| compound | symmetry | system | theory | remark | result |
|---|---|---|---|---|---|
| PdCr2S4 | Fd-3m | - | DFT (r2SCAN) | - | states at the Fermi level per eV per atom of its element (Pd 4d) 0.90; states at the Fermi level per eV per atom of its element (Cr 3d) 0.32; states at the Fermi level per eV per atom of its element (S 3p) 0.32 |
| monoclinic TiSSe | No. 5 | chemically ordered, C2 | LAK | doubtful: it includes the strain energy of another functional's geometry | formation energy -1.16 eV per atom |
| tetragonal Sr<sub>3</sub>La<sub>2</sub>As<sub>4</sub> | No. 92 | - | DFT (r2SCAN) | - | formation energy -1.53 eV per atom |
| rhombohedral LaInPO | No. 166 | - | DFT (r2SCAN) | - | highest phonon frequency 521 cm-1; highest longitudinal phonon frequency at gamma 521 cm-1; mean phonon frequency 211 cm-1; Debye temperature of the mean phonon frequency 405 K; widest phonon gap 27 cm-1; zero point energy 39.3 meV/atom |
| monoclinic Sm<sub>2</sub>CoScO<sub>6</sub> | No. 14 | H<sub>i</sub> defect | r2SCAN with HSE06 band edges | - | zero phonon line (hole capture at charge 0) 3.01 eV; relaxation energy (hole capture at charge 0) 1.08 eV; mean phonon energy (hole capture at charge 0) 73 meV; lower bound on the Huang Rhys factor (hole capture at charge 0) 14.7; classical barrier to nonradiative capture (hole capture at charge 0) 0.86 eV; emission peak if radiative (hole capture at charge 0) 1.93 eV |
| hexagonal MoN<sub>2</sub> (molybdenum dinitride) | No. 194 | - | DFT (r2SCAN) | without LO-TO splitting | highest zone-center phonon 1124 cm⁻¹ |
| hexagonal BaMg<sub>3</sub>Te<sub>4</sub> | No. 194 | - | DFT-PBEsol | - | hole mass (harmonic mean over directions) 0.252 m_e; shear modulus (Hill average) 24.79 GPa; Young's modulus (Hill average) 62.58 GPa; elastic constant C11 71.81 GPa; elastic constant C12 28.37 GPa |
| Rb3WO3F3 | R3 | - | HSE06+BSE | - | binding energy of the lowest direct exciton 3.289 eV; energy of the lowest bright exciton 4.325 eV; refractive index at 589 nm with excitons 1.674 |
| monoclinic V<sub>2</sub>MoO<sub>8</sub> | No. 12 | - | DFT (r2SCAN) | - | nearest neighbours (V–O) 1.59 Å; nearest neighbours (Mo–O) 1.85 Å |
| orthorhombic Sr<sub>2</sub>Ta<sub>2</sub>O<sub>7</sub> (strontium pyrotantalate) | No. 63 | v<sub>O</sub> defect, 8f site, fractional coordinates 0, 0.21, 0.01 | r2SCAN with HSE06 band edges | further charges may be stable; The perfect crystal gains by a distortion that a defect or a carrier set off in another calculation, so it is probably unstable at 0 K, and these numbers are for the undistorted form | transition level above valence band (+2/+1) 3.82 eV; transition level below conduction band (+2/+1) 0.61 eV |
| Sc2Mg2Ir4B | I4/mmm | - | DFT (r2SCAN) | - | reflectance (450 nm) 46 %; reflectance (550 nm) 53 %; reflectance (633 nm) 60 %; reflectance (650 nm) 59 % |
| Fe9Al2Ge | P-3m1 | - | DFT (r2SCAN) | - | magnetic moment 1.82 μB per atom |
| orthorhombic HfSnGeS<sub>4</sub>(001) slab | No. 62 | - | r2SCAN+rVV10 | - | surface energy 0.28 J/m² |
| Cu6Zn6In | Immm | - | DFT (r2SCAN) | - | field gradient Vzz (In) -1.68 ×10²¹ V/m²; field gradient's asymmetry (In) 0.59; quadrupole coupling size (In) 31.4 MHz; highest NQR line (In) 5.08 MHz |
| monoclinic LaYCo<sub>2</sub>Sn<sub>2</sub>C | No. 8 | - | DFT (r2SCAN) | - | plasma frequency 3.34 eV; rms Fermi velocity 3.90 ×10⁵ m/s; resistivity times mean free path 18.4 ×10⁻¹⁶ Ω m²; lowest plasma frequency 2.56 eV; highest plasma frequency 3.75 eV; resistivity times mean free path along best axis 15.1 ×10⁻¹⁶ Ω m² |
| monoclinic BiSc<sub>7</sub>In<sub>8</sub>Se<sub>16</sub>(11-1) slab | No. 12 | - | DFT (r2SCAN) | - | surface energy 0.32 J/m² |
| rhombohedral Zr<sub>2</sub>PTe<sub>2</sub> | No. 166 | - | r2SCAN+rVV10 | - | bulk modulus 45 GPa |
| amorphous Sb–Te–Se (41 at.% Sb, 32 at.% Te and 27 at.% Se) | - | - | r2SCAN with HSE06's shift | a learned potential made the glass | refractive index at 1550 nm 4.320 |
| orthorhombic Mo<sub>2</sub>NbW<sub>5</sub> | No. 65 | - | optB88-vdW | doubtful: it includes the strain energy of another functional's geometry | formation energy -0.02 eV per atom |
| Ta6PdGa | Pm-3 | - | DFT (r2SCAN) | - | density of states within about 0.2 eV of the Fermi level 1.349 states/eV per atom |
| orthorhombic AuLa3N | Cmcm | - | r2SCAN+rVV10 | - | reflectance (450 nm) 37 %; reflectance (550 nm) 49 %; reflectance (633 nm) 52 %; reflectance (650 nm) 52 % |
| hexagonal BaSr<sub>9</sub>Ca<sub>4</sub> | No. 194 | - | DFT (r2SCAN) | - | volume 54.1 Å³ per atom |
| Ru0.25Re0.75 | P63/mmc | random alloy | DFT (r2SCAN) | - | volume 14.4 Å³ per atom |
| monoclinic Ca<sub>2</sub>SnVO<sub>6</sub> | No. 14 | T = 300 K | r2SCAN+U | - | frequency below which heat is carried (50%) 84 cm-1; frequency below which heat is carried (90%) 224 cm-1 |